Computed values

Within r²SCAN, MgAuGa (P-62m) is found to have a cell volume (Z = 3) of 159.1 Å³. MgZnSi₂As₄ (Ama2) was studied in GGA-PBEsol, where its unit cell volume equals 726.4 Å³ and its number of atoms in the cell equals 32.